Computed values

DFT (r2SCAN) run on rhombohedral Na5HCl4 in R-3m, no. 166, (11-20) facet, 3.9 Å thick layer finished: CBM depth below vacuum = 1.3 eV
HISS run on monoclinic AgNCO in P21/m, no. 11, two-dimensional crystal, 3 layers thick finished: CBM depth below vacuum = 4.0 eV